crystal	symmetry	functional	remark	result
Sr2MgPuO6	P21/c, No. 14	r2SCAN+U	-	total magnetization per formula unit 2.0 Bohr magnetons
ZrFe4P2	P42/mnm, No. 136	r2SCAN+rVV10	-	net moment 9.26 μB/formula unit
Nb5Se2	I4/mmm, No. 139	optB86b-vdW	-	total spin moment 0.00 μB/formula unit
CeCu2P2	P-3m1, No. 164	r²SCAN	-	total magnetic moment 0.00 μB/formula unit
Co3Cu5	R-3m, No. 166	r²SCAN	-	magnetic moment 1.82 μB per formula unit
AgFeMnO4	Pnma, No. 62	PBE+U	another spin order may be lower	total magnetic moment 8.00 μB per formula unit
Nb2SiI2	P-3m1, No. 164	r2SCAN+rVV10	-	magnetic moment per formula unit 0.00 μB
Pu2Co	P-62m, No. 189	PBEsol+SOC	another spin order may be lower	total spin moment 9.15 μB/formula unit
RaCu2SnTe4	P3121, No. 152	r2SCAN+rVV10	-	total magnetic moment 0.00 μB per formula unit
LiFe2O3	Immm, No. 71	r²SCAN	-	net moment 0.00 μB/formula unit
CaCrF5	Immm, No. 71	SCAN+rVV10	-	total magnetic moment 0.00 μB per formula unit
CuAu-type InGaP2	-	r2SCAN+rVV10	-	total spin moment 0.00 μB per formula unit
AgCdVO4	Fdd2, No. 43	r²SCAN	-	magnetic moment per formula unit 0.00 μB
BaCdGa4O8	Imm2, No. 44	r²SCAN	-	net moment 0.00 μB/formula unit
Co6RhNi	Pmm2, No. 25	LDA	another spin order may be lower	net moment per formula unit 10.75 μB
V4MoMn	P4/mmm, No. 123	r²SCAN	-	total magnetization per formula unit 0.00 Bohr magnetons
CaCu2S2	Pnnm, No. 58	r²SCAN	-	magnetic moment per formula unit 0.00 μB
NaMgSbO4	Imma, No. 74	r²SCAN	-	total spin moment 0.00 μB/formula unit
PbBi2S4	Pnma, No. 62	r²SCAN	-	net moment per formula unit 0.00 μB
SrNbO3	Cmcm, No. 63	r²SCAN	-	magnetic moment per formula unit 0.00 μB
Cu3PSe3S	Cm	HSE06	-	net magnetic moment 0.00 μB per formula unit
Sc2HfN3	P-3m1, No. 164	r2SCAN+rVV10	-	net magnetic moment 0.00 μB per formula unit
GdRhTe	Pnma, No. 62	r2SCAN+rVV10	the magnetic order is undecided	magnetic moment 7.0 μB per formula unit
Y3CoIr2Sn3	P-62m, No. 189	r²SCAN	-	total spin moment 0.00 μB per formula unit